Simulation summary

crystal	space group	theory	photon energy at which the direct absorption coefficient reaches 10 μm⁻¹ [eV]	optical absorption coefficient for vertical transitions at a wavelength of 589 nm [per μm]	theoretical maximum power conversion efficiency of a 0.5 μm thick solar cell from direct absorption [%]
BaTiF6	Fm-3m	r2SCAN shifted to the HSE06 gap	7.70	0.00	0.0
cubic Cs2PtH6	Fm-3m	r2SCAN shifted to the HSE06 gap	5.29	0.00	0.0
cubic HfO2	Fm-3m	r2SCAN shifted to the HSE06 gap	6.24	0.00	0.0